DFT results

We ran DFT (PBEsol) on Hf3ZrN4 (Cmmm) and found that its room-temperature resistivity is 12.6 μΩ-cm.
When Zr5Zn2 (I4/mmm) is calculated with DFT (r2SCAN), the room-temperature resistivity is 64.5 μΩ-cm.
We ran DFT (r2SCAN) on Ta6MoRh (Cmmm) and found that its room-temperature resistivity is 16.0 μΩ-cm.
We ran DFT (PBEsol) on Lu2AgSn (Fm-3m) (on the lattice of Y2AgSn) and found that its room-temperature resistivity is 72.7 μΩ-cm.
When YCoSi2 (Cmcm) is calculated with DFT (r2SCAN), the room-temperature resistivity is 24.0 μΩ-cm.
When Mo2NiB2 (Immm) is calculated with DFT (r2SCAN), the room-temperature resistivity is 24.0 μΩ-cm. Measurements on it find a resistivity of 41.5 μΩ cm.
When ScNiGa2 (Cmcm) is calculated with DFT (r2SCAN), the room-temperature resistivity is 19.5 μΩ-cm.
We ran DFT (PBEsol) on Al3BaGa4 (P4/mmm, #123) and found that its room-temperature resistivity is 15.9 μΩ-cm.
We ran DFT (r2SCAN) on rock-salt ZrN (Fm-3m) (-3% biaxial strain in the (111) plane) and found that its room-temperature resistivity is 13.2 μΩ-cm. Experiment gives unstrained ZrN (cubic, Fm-3m) a resistivity of 21.1 μΩ cm.
When Co3Ga (Fm-3m, #225) is calculated with DFT (PBEsol), the room-temperature resistivity is 8.4 μΩ-cm.
We ran PBEsol + spin-orbit coupling on famatinite Cu3SbS4 (I-42m) and found that its room-temperature resistivity is 82.0 μΩ-cm.
We ran DFT (PBEsol) on AsBaCu2P (I4mm, #107) (at the lattice parameters of BaRh2AsP) and found that its room-temperature resistivity is 27.7 μΩ-cm.